First-principles data

formula, symmetry, method, remark, result
Ta5VCoSb, Pmm2, PBEsol, -, unit cell volume (8 atoms) 132.1 Å³
potassium peroxydicarbonate, R-3c, MS2, -, "unit cell volume (hexagonal axes, 30 atoms) 528.8 Å³"
RbCd(NO2)3, R3, r²SCAN+rVV10, -, "unit cell volume (hexagonal axes, 33 atoms) 449.8 Å³"
B2 HfIr, -, PBEsol, -, unit cell volume 34.15 Å³; number of formula units Z 1
α-quartz GeO2, P3121, r2SCAN, -, unit cell volume 122.5 Å³; number of atoms in the cell 9; volume per atom 13.61 Å³
nickel orthosilicate spinel, -, revPBE, -, unit cell volume 547.1 Å³; number of atoms in the cell 56
Zr2IBr3, Pm, r²SCAN+rVV10, -, unit cell volume (12 atoms) 331.0 Å³
PbClBr, P4/nmm, SevenNet-l3i5 (machine-learned potential), -, unit cell volume 191.4 Å³; number of formula units Z 2
SiSn, P-6m2, SevenNet-l3i5 (machine-learned potential), -, unit cell volume 112.7 Å³; number of formula units Z 2; volume per atom 28.17 Å³
LiIn2F6, P321, r2SCAN, -, unit cell volume 124.9 Å³; number of atoms in the cell 9; volume per atom 13.87 Å³
Ba2InS3Cl, Cmc21, r2SCAN, -, unit cell volume (Z = 4) 883.1 Å³; volume per atom 31.54 Å³
Ru4GeSi3, R3, BLYP, -, unit cell volume (hexagonal axes) 352.1 Å³; number of formula units Z 3
Sc3AlSi2, Immm, r2SCAN, -, unit cell volume (Z = 2) 225.2 Å³
CuScNF, P3m1, MS2, -, unit cell volume 59.11 Å³; number of atoms in the cell 4; volume per atom 14.78 Å³
Mn4Sb3As, P-6m2, MACE-MPA-0 (machine-learned potential), doubtful: it relaxed to a cell whose proportions differ from the given one's by over 8%, unit cell volume (8 atoms) 153.3 Å³
RbSmNiTe3, Cmcm, PBE, -, unit cell volume (24 atoms) 832.8 Å³
VAu2, Cmcm, r²SCAN+rVV10, -, unit cell volume (Z = 4) 196.9 Å³; volume per atom 16.41 Å³
Sc4SnAsTe2, P2/m, MACE-MPA-0 (machine-learned potential), -, unit cell volume (Z = 1) 195.7 Å³
La3Au2As4, C2/m, PBEsol, -, unit cell volume (Z = 2) 430.1 Å³
Ge3Si, Cm, PBEsol, -, unit cell volume (24 atoms) 531.5 Å³; volume per atom 22.14 Å³
half-Heusler ZrIrSb, -, r2SCAN, -, unit cell volume (12 atoms) 253.6 Å³
Bi2TiFeO6, Amm2, MACE-MPA-0 (machine-learned potential), -, unit cell volume (Z = 2) 320.0 Å³; volume per atom 16.00 Å³
Ti3GeO8, Cmmm, MACE-MPA-0 (machine-learned potential), -, unit cell volume 250.3 Å³; number of atoms in the cell 24
Mn6Ga2C, Fm-3m, r2SCAN, -, unit cell volume 469.8 Å³; number of formula units Z 4
Fe8Co2Ga, C2/m, r2SCAN, -, unit cell volume 258.3 Å³; number of atoms in the cell 22; volume per atom 11.74 Å³
MgNbNi2, P4/mmm, PBEsol, -, unit cell volume 54.84 Å³; number of formula units Z 1
Li3ZnGaGe4, P6_3mc, PBE, -, unit cell volume 324.2 Å³; number of atoms in the cell 18; volume per atom 18.01 Å³
KLuSnO4, Pnma, r²SCAN+rVV10, -, unit cell volume 378.6 Å³; number of atoms in the cell 28
beta-tridymite SiO2, P63/mmc, PBEsol, -, unit cell volume 205.6 Å³; number of atoms in the cell 12; volume per atom 17.13 Å³
ThRh3, Pm-3m, HSE06, -, unit cell volume (Z = 1) 68.20 Å³
HfWSn, I4/mmm, r2SCAN, -, unit cell volume (Z = 4) 242.1 Å³
AuZn, R-3m, SevenNet-l3i5 (machine-learned potential), doubtful: it relaxed to a cell whose proportions differ from the given one's by over 8%, unit cell volume (hexagonal axes) 102.1 Å³; number of formula units Z 3